When MgMnTeO6 (#163) (temp. 600 K) is calculated with r2SCAN+U, the median free path (heat carriers) is 21 nm, the median speed (heat carriers) is 3.6 km/s and the median lifetime (heat carriers) is 4.5 ps.

We ran r2SCAN on Sr2GaTaO6 (C2/m) (at 600 K) and found that its median free path (heat carriers) is 1.3 nm, its median speed (heat carriers) is 2.9 km/s and its median lifetime (heat carriers) is 0.63 ps.

We ran r2SCAN on BaAg2ZnF8 (P-1) (at 300 K) and found that its median free path (heat carriers) is 12 nm, its median speed (heat carriers) is 1.9 km/s and its median lifetime (heat carriers) is 5.5 ps.

We ran r2SCAN+U on CoSc2IrO8 (#65) (temp. 600 K) and found that its median free path (heat carriers) is 12 nm, its median speed (heat carriers) is 3.5 km/s and its median lifetime (heat carriers) is 3.3 ps.

We ran r2SCAN on BaW2TeO9 (#4) (temp. 600 K) and found that its median free path (heat carriers) is 3.7 nm, its median speed (heat carriers) is 1.8 km/s and its median lifetime (heat carriers) is 2.3 ps.

When CsMgSb (#129) (temp. 300 K) is calculated with r2SCAN+rVV10, the median free path (heat carriers) is 25 nm, the median speed (heat carriers) is 1.7 km/s and the median lifetime (heat carriers) is 14 ps.

When Zn2V3O8 (#12) (temp. 300 K) is calculated with r2SCAN+U, the median free path (heat carriers) is 37 nm, the median speed (heat carriers) is 3.7 km/s and the median lifetime (heat carriers) is 8.1 ps.

We ran r2SCAN on Nb2Co2AlSb (#122) (temp. 300 K) and found that its median free path (heat carriers) is 68 nm, its median speed (heat carriers) is 3.3 km/s and its median lifetime (heat carriers) is 18 ps.

When Y2NBr2Cl (C2/m) (at 600 K) is calculated with r2SCAN+rVV10, the median free path (heat carriers) is 11 nm, the median speed (heat carriers) is 2.1 km/s and the median lifetime (heat carriers) is 5.2 ps.

We ran r2SCAN on Ba5Ru2O9Br2 (#194) (temp. 300 K) and found that its median free path (heat carriers) is 12 nm, its median speed (heat carriers) is 1.9 km/s and its median lifetime (heat carriers) is 6.3 ps.

We ran r2SCAN+U on Sr2FeAl3O8 (#4) (temp. 300 K) and found that its median free path (heat carriers) is 30 nm, its median speed (heat carriers) is 2.9 km/s and its median lifetime (heat carriers) is 9.5 ps.

We ran r2SCAN on beta-hafnium molybdate (#15) (temp. 300 K) and found that its median free path (heat carriers) is 15 nm, its median speed (heat carriers) is 2.6 km/s and its median lifetime (heat carriers) is 5.5 ps.

When gallium nitride (#136) (temp. 600 K) is calculated with r2SCAN, the median free path (heat carriers) is 230 nm, the median speed (heat carriers) is 3.9 km/s and the median lifetime (heat carriers) is 48 ps.

We ran r2SCAN on Ce4N2Se3 (#15) (temp. 600 K) and found that its median free path (heat carriers) is 13 nm, its median speed (heat carriers) is 2.1 km/s and its median lifetime (heat carriers) is 5.2 ps.

We ran r2SCAN on kukharenkoite-(La) (Ba2La(CO3)3F) (temp. 300 K) and found that its median free path (heat carriers) is 15 nm, its median speed (heat carriers) is 2.3 km/s and its median lifetime (heat carriers) is 5.0 ps.

We ran r2SCAN on Mg2MnAl3S8 (#166) (temp. 600 K) and found that its median free path (heat carriers) is 20 nm, its median speed (heat carriers) is 3.8 km/s and its median lifetime (heat carriers) is 4.5 ps.